Calculated properties

Formula	Space group	Case	Functional	Contrast of the reflectance between polarisations at 800 nm [points]
Hf4CN3	I4/mmm	wavelength: 800, thickness: 10	PBEsol	4
MgN6	P63/m	wavelength: 800, thickness: 10	PBEsol	20